DFT results

## Si5GeSn4 [R3m]
GFN1-xTB (tight binding) results
unit cell volume (hexagonal axes): 792.9 Å³
number of atoms in the cell: 30

## Ba3Sr3Sn2O2 [R-3m]
vdW-DF2 results
unit cell volume (hexagonal axes): 967.0 Å³
number of atoms in the cell: 30

## CZTS (Cu2ZnSnS4) [I-42m]
PBE results
unit cell volume (16 atoms): 327.9 Å³

## Ca8PbCu7F32 [Cmmm]
HSE06 results
unit-cell volume (Z = 2): 1270 Å³
volume per atom: 13.23 Å³